Simulation summary

We ran r2SCAN+rVV10 on 1L-HfSeS/1L-MoTeSe and found that its binding energy between the layers is 15.44 meV Å⁻², its d_interlayer is 3.424 Å and its interfacial dipole is 0.022 eV.

We ran r2SCAN meta-GGA on monoclinic AgMg11La (space group C2/m) and found that its ε2^inter(3 eV) is 8.5 and its ε2^inter(5 eV) is 1.5.